Simulation summary

According to r2SCAN+rVV10, Pm-3m TbHg(100) on I4/mmm Ba2ZrS4(001) (remark: this method failed a lab check: work of separation) has a work of separation of 1.32 J/m².
According to r2SCAN+rVV10, orthorhombic GeS(100) on rhombohedral Cr2O3(0001) has a work of separation of 0.750 J/m², a shortest distance across of 2.01 Å and an interface dipole of 0.454 eV.
At the r2SCAN+rVV10 level, tetragonal Mo2N(001) on orthorhombic BaZnF4(010) (remark: this method failed a lab check: work of separation) shows a work of separation of 0.68 J/m².
According to r2SCAN+rVV10, Im-3m Ta(110) on I-42d CuGaS2(101) (remark: this method failed a lab check: work of separation) has a work of separation of 2.89 J/m².
At the r2SCAN+rVV10 level, W(110) deposited on orthorhombic perovskite-structured SrHfO3(001) (remark: this method failed a lab check: a work of adhesion's change between two substrates) shows a work of separation of 1.90 J/m², a work of adhesion (at most twice the metal's surface energy) of 1.90 J/m² and a contact angle of 121 degrees.
At the r2SCAN+rVV10 level, tetragonal Ba2CaWO6(101) on hexagonal WSe2(0001) shows a work of separation of 0.407 J/m², a shortest distance across of 3.01 Å and an interface dipole of -0.755 eV.
At the r2SCAN+rVV10 level, Fd-3m LiZn(100) on Fm-3m TaN(100) shows a work of separation of 1.97 J/m², a shortest distance across of 1.93 Å and a contact potential of 0.269 eV.
At the r2SCAN+rVV10 level, I4/mmm VNi3(112) on P-3m1 HfS2(0001) (remark: this method failed a lab check: work of separation) shows a work of separation of 1.31 J/m².
At the r2SCAN+rVV10 level, tetragonal HgCdTe2(001) [zincblende (100)] on tetragonal MgTa2O6(100) shows a work of separation of 0.420 J/m², a shortest distance across of 2.94 Å and an interface dipole of -0.567 eV.
According to r2SCAN+rVV10, trigonal La2O3(0001) on hexagonal ZnS(0001)A [4H polytype] has a work of separation of 0.94 J/m², a shortest distance across of 1.99 Å and an interface dipole of -1.52 eV.
According to r2SCAN+rVV10, Ag(111) deposited on rock salt-structured NaCl(001) (remark: this method failed a lab check: a work of adhesion's change between two substrates) has a work of separation of 0.37 J/m², a work of adhesion (at most twice the metal's surface energy) of 0.37 J/m² and a contact angle of 134 degrees.
According to r2SCAN+rVV10, orthorhombic Ba3P4(110) on tetragonal AgAlS2(101) has a work of separation of 1.05 J/m², a shortest distance across of 2.40 Å and an interface dipole of -1.51 eV.
According to r2SCAN+rVV10, tetragonal TeO2(100) on rhombohedral RbYS2(11-20) has a work of separation of 0.823 J/m², a shortest distance across of 2.14 Å and an interface dipole of 0.424 eV.
According to r2SCAN+rVV10, orthorhombic Sr2PdO3(001) on cubic CdS(110) has a work of separation of 0.72 J/m², a shortest distance across of 2.27 Å and an interface dipole of -2.11 eV.
According to r2SCAN+rVV10, tetragonal Sn(110) on cubic Ir3Ge7(110) has a work of separation of 1.77 J/m², a shortest distance across of 2.59 Å and a contact potential of -0.217 eV.
At the r2SCAN+rVV10 level, cubic SrN2O6(100) on tetragonal ZrO2(001) shows a work of separation of 0.65 J/m², a shortest distance across of 2.42 Å and an interface dipole of 0.11 eV.
At the r2SCAN+rVV10 level, tetragonal AgInS2(101) on tetragonal CuGaSe2(101), coincidence cell 2 shows a work of separation of 1.38 J/m², a shortest distance across of 2.26 Å and an interface dipole of 0.19 eV.
According to r2SCAN+rVV10, P63mc PbI2(0001) [4H polytype] on P42/mnm MgF2(100) has a work of separation of 0.137 J/m², a shortest distance across of 3.23 Å and an interface dipole of -0.0156 eV.
According to r2SCAN+rVV10, I4/mmm Ba4As2O(001) on Aea2 Si2CN4(100) has a work of separation of 0.80 J/m², a shortest distance across of 2.42 Å and an interface dipole of -1.67 eV.
At the r2SCAN+rVV10 level, tetragonal NbGa3(001) on orthorhombic Zn2SnO4(001) [spinel (100)] (remark: this method failed a lab check: work of separation) shows a work of separation of 1.54 J/m².
At the r2SCAN+rVV10 level, cubic TiW(111) [bcc (111)] on monoclinic TaAs2(100) shows a work of separation of 4.08 J/m², a shortest distance across of 2.48 Å and a contact potential of -1.53 eV.
At the r2SCAN+rVV10 level, hexagonal Mg(0001) on tetragonal Ta3B2(100) shows a work of separation of 2.46 J/m², a shortest distance across of 2.36 Å and a contact potential of -0.435 eV.
According to r2SCAN+rVV10, Mg(0001) deposited on ζ-Fe2N-structured Mo2C(111) has a work of separation of 2.71 J/m², a work of adhesion (at most twice the metal's surface energy) of 1.33 J/m², a contact angle of 0 degrees and a spacing of 1.32 Å.
According to r2SCAN+rVV10, cubic Rh(111) on rhombohedral RbDyS2(0001) (remark: this method failed a lab check: work of separation) has a work of separation of 0.46 J/m².